DFT results

* tetragonal BaAg2Zn4 in I4/mmm: r²SCAN number of 5p electrons per barium atom in filled states 6.0, occupied Ba 5p band center relative to the Fermi level -13.54 eV, number of 4d electrons per silver atom in filled states 9.9, occupied Ag 4d band center relative to the Fermi level -4.84 eV, number of 3d electrons per zinc atom in filled states 10, occupied Zn 3d band center relative to the Fermi level -7.49 eV
* monoclinic SrCu(TeO3)2 in C2/c: r2SCAN+U unsigned on-site spin magnetic moment (Cu, w/ SOC) 0.67 μ_B
* Y2Zn2Cu in C2/m, on the lattice of La2Zn2Cu: r²SCAN ΘD (elastic) 231.2 K
* rhombohedral AlCr3VS8 in R3m: r²SCAN electron effective mass mn* (density of states) 3.5 mₑ, 300 K effective density of conduction-band states NC 1.6e+20 cm^-3, splitting between the lowest CB and the next like-spin CB 0.16 eV, mh 13 mₑ, hole density-of-states effective mass 9.0 mₑ, effective valence band density of states (300 K) 6.7e+20 cm^-3
* MnRuPdAl in F-43m, on the lattice of MnRuNiAl: r²SCAN softest optical mode frequency at q = 0 (negative if unstable) 226.3 cm^-1
* monoclinic ordered Sr0.5Ca0.5N in C2/m, at 300 K: r²SCAN κ_lat 5.2 W/(m K), lattice thermal conductivity without isotope scattering 5.2 W/(m K), lattice thermal conductivity including grain-boundary scattering (100 nm grains) 3.7 W/(m K), lattice thermal diffusivity αL 2.9 mm²/s, volumetric specific heat at constant volume 1.77 MJ/(m³ K)
* Ni5ZnGa2 in I4/mmm: r²SCAN C_abs/V of a small sphere in water (400–700 nm) 23 μm²/μm³, C_abs/V of a small sphere in water (700–1350 nm) 5.6 μm²/μm³
* tetragonal W8Mn in I4/mmm: r²SCAN average Bader volume per W atom 16.1 Å³, average Bader volume per Mn atom 11.6 Å³